crystal & space group & case & method & lowest static mode wavenumber in the superlattice at 300 K from SCPH using an r2SCAN-corrected machine-learned force field [cm^-1] & lowest static phonon frequency among unit-cell-doubling modes at 300 K from SCPH using an r²SCAN-corrected interatomic potential [cm^-1] & static frequency of the lowest Γ-point optical phonon at 300 K from SCPH with an r2SCAN-corrected potential [cm^-1] & σ^A (300 K, SCPH, r²SCAN-corrected MLIP, incl. zero-point motion) & SCPH volume V at T = 300 K with an interatomic potential corrected to the r2SCAN level [Å³/atom] & vibrational free energy at 300 K from SCPH with an r2SCAN-corrected potential [meV atom⁻¹] \\
\hline
Ni3Sn-type La3Al & P63/mmc & temperature: 300 & self-consistent phonons (a learned potential corrected by r2SCAN, on DFT's structure as the potential relaxed it when warm) & 27 & 35 & 30 & 0.25 & 31.39 & -66.4 \\